Calculated properties

Within a learned potential, harmonic, on a structure that the potential relaxed and DFT didn't, Al23SnB8N32 (P1, no. 1) is found to have a wavenumber of the lowest-lying q = 0 optical phonon computed with an ML potential (negative for an unstable mode) of 113 cm^-1, a highest Γ-point phonon frequency without LO-TO splitting (machine-learning potential) of 1270 cm^-1, a MLIP-predicted frequency of the softest cell-doubling mode (negative for an unstable mode) of 83 cm^-1, a frequency of the most unstable phonon mode with a machine-learned interatomic potential (negative, or 0 if all modes are stable) of 0 cm^-1, an upper limit of the phonon spectrum predicted by an ML potential of 1280 cm^-1 and an average phonon frequency from a machine-learning interatomic potential of 574 cm^-1.
(N2O)(PF5)7 (P3m1, no. 156) was studied in a learned potential, harmonic, on a structure that the potential relaxed and DFT didn't, where its wavenumber of the lowest-lying q = 0 optical phonon computed with an ML potential (negative for an unstable mode) equals 25 cm^-1, its highest Γ-point phonon frequency without LO-TO splitting (machine-learning potential) equals 2284 cm^-1, its MLIP-predicted frequency of the softest cell-doubling mode (negative for an unstable mode) equals 13 cm^-1, its frequency of the most unstable phonon mode with a machine-learned interatomic potential (negative, or 0 if all modes are stable) equals 0 cm^-1, its upper limit of the phonon spectrum predicted by an ML potential equals 2294 cm^-1 and its average phonon frequency from a machine-learning interatomic potential equals 446 cm^-1.